Calculated properties

With HSE06 with r2SCAN's spin-orbit shift, we obtain for GaSe on HfSe2 a calculated lower sheet's gap of 1.13 eV and a calculated upper sheet's gap of 2.98 eV.
With SevenNet-l3i5 (machine-learned potential), we obtain for PdSn3P4 [Pc, #7] a formation energy of -0.1 eV/atom.
Calculations on CaMg2CrN4 [Pmn21, #31] with DFT (r2SCAN) yield a refractive indices for light polarised (along a) of 2.356, a refractive indices for light polarised (along b) of 2.297 and a refractive indices for light polarised (along c) of 2.339.
Calculations on Hg2CdSe3 [Cc, #9] with r2SCAN+rVV10 yield a field gradient Vzz (Cd) of -0.31 ×10²¹ V/m² and a field gradient's asymmetry (Cd) of 0.17.
With r2SCAN with HSE06 band edges, we obtain for an In vacancy in InSbO4 [P21/c, #14] a transition level above valence band (-2/-3) of 2.02 eV and a transition level below conduction band (-2/-3) of 0.71 eV.
With DFT (r2SCAN), we obtain for the (010) surface plane of β-YF3-type LuF3 an adsorption energy of CO by the try's functional of -0.37 eV.
With DFT (r2SCAN), we obtain for Pd5Au2 [C2/c, #15] a mean Bader charge (Pd) of 0.05 e and a mean Bader charge (Au) of -0.12 e.
With DFT (PBEsol), we obtain for N substituting for O (4-fold site) in NaBiZr2O6 [R3] (1 in 18) (remark: doubtful) a calculated widest gap near the Fermi level of 2.301 eV.
With DFT (r2SCAN), we obtain for YCo3GeB [P6/mmm] a shear modulus of 109 GPa, a Young's modulus of 272 GPa, a Poisson ratio of 0.25, a density of 7.77 g/cm³ and a hydrostatic bulk modulus of 181 GPa.
With a photovoltaic cell's simulation (drift-diffusion, with HSE06's gap and AMSET on r2SCAN's bands), we obtain for Cu2MgGeSe4 [Pc] (light: sun, lifetime: 1, gap: HSE06, bands: semilocal) a cell efficiency in sunlight of 18.3 %, an open-circuit voltage in sunlight of 0.71 V, a short-circuit current per watt in sunlight of 333 mA/W and a fill factor in sunlight of 77 %.
With r2SCAN + SOC, we obtain for electrons as charge carriers in LaBiO2Te [I4mm, #107] (remark: The undoped crystal's own electrons and holes change the coefficient by 10 μV/K or more up to 10¹⁹ per cm³ at 900 K, and the second set's often at heavier doping and lower temperature too. Those values hang on the gap, and on giving electrons and holes the same relaxation time. r2SCAN usually makes a gap too narrow. HSE06 gives these bands a gap of 1.01 eV) a Seebeck coefficient at 600 K (doping 1e+18 per cm³) of -489 μV/K, a Seebeck coefficient at 600 K (doping 1e+19 per cm³) of -304 μV/K, a Seebeck coefficient at 600 K (doping 1e+20 per cm³) of -175 μV/K and a Seebeck coefficient at 600 K (doping 1e+21 per cm³) of -70 μV/K.
With DFT (r2SCAN), we obtain for Ag8Ru8O27 [P-1, #2] (remark: the magnetic order is undecided) a net magnetic moment of 0.0 μB/atom.
With optB88-vdW, we obtain for TiSnTaS6 [P3m1, #156] (at the lattice parameters of TiSnTaSe6) a density of states within about 0.2 eV of the Fermi level of 0.331 states/eV per atom.
Calculations on ZrNbCu2Sn4 [Cmm2, #35] (Cmm2 atomic arrangement) with hybrid DFT (HSE06) yield a calculated band gap of 0.0 eV.
Calculations on Be2SnSiAs4 [I-4, #82] with DFT (r2SCAN) yield a powder d of 32.6 pm/V, a largest d with pump and harmonic polarised alike of 44.6 pm/V and a Miller ratio of 0.037 pm/V.
Calculations on SrEu(CN2)Cl2 [Cm] with DFT (r2SCAN) yield a calculated least direct gap of 1.37 eV.
Calculations on ScUTe3 [Cmcm, #63] with hybrid DFT (HSE06) yield a calculated gap of one spin of 0.34 eV.
With r2SCAN+rVV10, we obtain for C18H16B2F8N4 [P-1, #2] an energy above hull of 208 meV/atom, a cohesive energy of 5.15 eV/atom and a density of 1.71 g/cm³.
Calculations on Ti4N3 [C2/m, #12] with DFT (r2SCAN) yield a net magnetic moment of 0.0 μB/atom.
With DFT (r2SCAN), we obtain for MgZn7 [Fm-3m, #225] a mean Bader basin volume (Mg) of 5.7 Å³ and a mean Bader basin volume (Zn) of 16.4 Å³.
Calculations on HgMnCl4 [R-3m, #166] with r2SCAN+U+rVV10 yield an electron mass (in the ab plane) of 0.54 m_e and an electron mass (along c) of 1.1 m_e.
Calculations on LaB [Cmcm] with r2SCAN+rVV10 yield a cohesive energy of 5.63 eV/atom and a density of 5.61 g/cm³.
With r2SCAN+rVV10, we obtain for a KF(100) [Fm-3m]/AgAlTe2(110) [I-42d] stack a work of separation of 0.378 J/m², a shortest distance across of 1.73 Å and an interface dipole of -1.47 eV.
With DFT (r2SCAN), we obtain for ZrMoSi [Pnma, #62] a colour CIELAB (L*) of 78, a colour CIELAB (a*) of 0.00, a colour CIELAB (b*) of 3 and a colour CIELAB (C*) of 3.